With r2SCAN, we obtain for RaRh2O6 in P-31m an E_above_hull of 36 meV/atom, an E_coh per atom of 4.56 eV/atom, a mass density of 6.39 g/cc and an energy of formation including the spin-orbit interaction of -1.300 eV/atom. With r2SCAN, we obtain for Sr₂LaAlO₅ in No. 14 a calculated minimum direct band gap of 4.39 eV. Calculations on CrHfAs2 in P-3m1 with HSEsol yield a volume of 18 A^3/atom. With r2SCAN with spin–orbit coupling, we obtain for alpha-MnMoO₄ a magnetocrystalline anisotropy energy per unit volume of 0.059 MJ/m³ and a MCA energy of 0.032 meV per magnetic atom.